First-principles data

When Hf3MgN4 [Pm-3m, cubic] is calculated with PET-OMAD-S (machine-learned potential), the lowest zone-center optical phonon frequency (negative if imaginary) is 144.8 1/cm, the linear CTE α_avg (300 K) is 7.171 ppm/K, the heat-capacity-weighted average of the mode Grüneisen parameters at 300 K is 1.666, the isobaric heat capacity Cp at T = 300 K is 154.00 J/(mol K) and the S(298.15 K) is 151.12 J/(mol K).

When Ti2S [P-3m1] is calculated with DFT-PBEsol, the lowest zone-center optical phonon frequency (negative if imaginary) is 179.8 1/cm, the linear CTE α_avg (300 K) is 7.902 ppm/K, the linear thermal expansion coefficient perpendicular to the c axis at 300 K is 5.834 ppm/K, the linear thermal expansion coefficient parallel to the c axis at 300 K is 12.04 ppm/K, the heat-capacity-weighted average of the mode Grüneisen parameters at 300 K is 1.324 and the isobaric heat capacity Cp at T = 300 K is 67.02 J/(mol K). As measured, Ti2S (η) has a linear thermal expansion coefficient of 10.5 10⁻⁶/K (293 K).

We ran DFT-PBEsol on B5N4P [I-4m2] and found that its lowest zone-center optical phonon frequency (negative if imaginary) is 282.0 1/cm, its linear CTE α_avg (300 K) is 1.857 ppm/K, its heat-capacity-weighted average of the mode Grüneisen parameters at 300 K is 0.693, its isobaric heat capacity Cp at T = 300 K is 103.8 J/(mol K) and its S(298.15 K) is 56.94 J/(mol K).

We ran DFT-PBEsol on ZrTiHf2O8 [Immm] and found that its lowest zone-center optical phonon frequency (negative if imaginary) is 55.46 1/cm, its linear CTE α_avg (300 K) is 4.255 ppm/K, its heat-capacity-weighted average of the mode Grüneisen parameters at 300 K is 1.040, its isobaric heat capacity Cp at T = 300 K is 231.4 J/(mol K) and its S(298.15 K) is 234.5 J/(mol K).